| Crystal | Symmetry | System | Functional | Result |
|---|---|---|---|---|
| YAgTe₂ | P4̄2₁m | - | a thermal average over PBEsol's bands (fitted to HSE06's, with spin-orbit coupling) | electron conductivity mass m*c from the HSE06 band structure 0.476 m_e; hole conductivity effective mass (HSE06 bands) 0.439 m_e |
| 2H-tungsten(IV) sulfide | - | carriers: both | a thermal average over PBEsol's bands (fitted to HSE06's, with spin-orbit coupling) | electron conductivity mass m*c from the HSE06 band structure 0.564 m_e |